According to r2SCAN with HSE06 band edges, an O vacancy (VO) in Hg6Si2O7 (space group C2/m) (4i site, fractional coordinates 0.19, 0, 0.88, in equilibrium with the competing phases the host would decompose into) (remark: further charges may be stable) has a defect formation energy with E_F halfway between the VBM and CBM of 2.67 eV.
At the r2SCAN with HSE06 band edges level, a Mg antisite on the As site (MgAs) in Mg2AsN3 (space group Cmc2_1) (μ_i fixed by the host's decomposition phases) shows a defect formation energy with E_F halfway between the VBM and CBM of 3.87 eV.
According to r2SCAN with HSE06 band edges, a N-for-O substitution (NO) in K2Zn(H2P2O7)2·2H2O (space group P-1) (2i site at (0.24, 0.49, 0.83), under the growth conditions most favorable for the defect) has a defect formation energy with E_F halfway between the VBM and CBM of 3.02 eV.
According to r2SCAN with HSE06 band edges, a Ti-for-Si substitution (TiSi) in HP2-SiS2 (Wyckoff 4e, fractional coordinates (0.37, 0.13, 0.0), defect formation energy minimized over allowed chemical potentials) has a defect formation energy with E_F halfway between the VBM and CBM of 0.75 eV.
According to r2SCAN with HSE06 band edges, a Mg antisite on the Zn site (MgZn) in ordered Mg0.5Zn0.5S (space group P-4m2) (optimal growth conditions for forming the defect) has a defect formation energy with E_F halfway between the VBM and CBM of 0.00 eV.
According to r2SCAN+rVV10 with HSE06 band edges, interstitial H (H_i) in SnHfS3 (space group Pnma) (optimal growth conditions for forming the defect) has a defect formation energy with E_F halfway between the VBM and CBM of 1.21 eV.
According to r2SCAN with HSE06 band edges, Al on Mg's site in Mg3TeO6 (space group R3) (site 3a at 0 0 0, in the growth that favours it most) (remark: further charges may be stable) has a defect formation energy with E_F halfway between the VBM and CBM of 0.01 eV.
At the r2SCAN with HSE06 band edges level, a N-for-Te substitution (NTe) in orthorhombic RuTe2 (optimal growth conditions for forming the defect) (remark: further charges may be stable) shows a defect formation energy with E_F halfway between the VBM and CBM of 4.68 eV.
At the r2SCAN with HSE06 band edges level, a Cu antisite on the Al site (CuAl) in 2H delafossite AlCuO2 (optimal growth conditions for forming the defect) (remark: further charges may be stable) shows a defect formation energy with E_F halfway between the VBM and CBM of 0.24 eV.
According to r2SCAN with HSE06 band edges, Co on Sc's site in Sc4C3 (space group I-43d) (in the growth that favours it most) (remark: further charges may be stable) has a defect formation energy with E_F halfway between the VBM and CBM of 1.63 eV.
According to r2SCAN with HSE06 band edges, a Si antisite on the N site (SiN) in orthorhombic MgSiN2 (space group Pna2_1) (4a site (0.11, 0.16, 0.42), most favorable growth conditions for the defect) (remark: further charges may be stable) has a defect formation energy with E_F halfway between the VBM and CBM of 5.15 eV.
According to r2SCAN+rVV10 with HSE06 band edges, an I vacancy (VI) in Ca8AsP3I4 (space group R-3m) (Wyckoff position 9d at (0.5, 0, 0.5), chemical potential limit that minimizes the defect formation energy) has a defect formation energy with E_F halfway between the VBM and CBM of 0.60 eV.
According to r2SCAN with HSE06 band edges, a Cu vacancy (VCu) in CuLaTeS (space group P2_1/c) (optimal growth conditions for forming the defect) has a defect formation energy with E_F halfway between the VBM and CBM of 0.06 eV.
At the r2SCAN with HSE06 band edges level, a N-for-Se substitution (NSe) in Al2Ag2Se3S (space group C2) (4c position, (x, y, z) = (0.25, 0.73, 0.72), growth chemical potentials minimizing the defect's E_form) (remark: further charges may be stable) shows a defect formation energy with E_F halfway between the VBM and CBM of 2.13 eV.
According to r2SCAN with HSE06 band edges, F on O's site in rhombohedral BiAlO3 (space group R3c) (in the growth that favours it most) (remark: further charges may be stable) has a defect formation energy with E_F halfway between the VBM and CBM of 0.09 eV.
According to r2SCAN with HSE06 band edges, a Tb-for-Y substitution (TbY) in Y2MoO12Se3 (space group P-1) (2i site at (0.27, 0.36, 0.49), under the growth conditions most favorable for the defect) (remark: Its formation energy is below zero at every Fermi level, so either the crystal takes up this defect in bulk, or a competing phase that would limit it isn't listed) has a defect formation energy with E_F halfway between the VBM and CBM of -0.16 eV.
At the r2SCAN with HSE06 band edges level, a Se-for-S substitution (SeS) in PtS (space group P4_2/m) (optimal growth conditions for forming the defect) shows a defect formation energy with E_F halfway between the VBM and CBM of 0.28 eV.
According to r2SCAN+rVV10 with HSE06 band edges, a Te vacancy (VTe) in ordered Mg0.25Hg0.75Te (space group P-43m) (optimal growth conditions for forming the defect) (remark: further charges may be stable) has a defect formation energy with E_F halfway between the VBM and CBM of 1.36 eV.
At the r2SCAN+rVV10 with HSE06 band edges level, As vacancy in Ga4Sb3As (space group P-43m) (in the growth that favours it most) (remark: further charges may be stable) shows a defect formation energy with E_F halfway between the VBM and CBM of 2.87 eV.
According to r2SCAN with HSE06 band edges, O on Cl's site in DyMoO4Cl (space group C2/m) (in the growth that favours it most) has a defect formation energy with E_F halfway between the VBM and CBM of 2.11 eV.
According to r2SCAN+rVV10 with HSE06 band edges, a Zr-for-La substitution (ZrLa) in CuLa3GeSe7 (space group P6_3) (optimal growth conditions for forming the defect) has a defect formation energy with E_F halfway between the VBM and CBM of 1.05 eV.
At the r2SCAN with HSE06 band edges level, a Ge self-interstitial (Ge_i) in Al4GeO8 (space group C2/m) (optimal growth conditions for forming the defect) (remark: further charges may be stable) shows a defect formation energy with E_F halfway between the VBM and CBM of 3.00 eV.
At the r2SCAN with HSE06 band edges level, S on O's site in zircon-type ScPO4 (space group I41/amd) (in the growth that favours it most) (remark: further charges may be stable) shows a defect formation energy with E_F halfway between the VBM and CBM of 2.35 eV.
At the r2SCAN with HSE06 band edges level, an As-for-Se substitution (AsSe) in Mo2RuSe4 (space group P-1) (2i site at (0.12, 0.28, 0.88), under the growth conditions most favorable for the defect) shows a defect formation energy with E_F halfway between the VBM and CBM of 0.66 eV.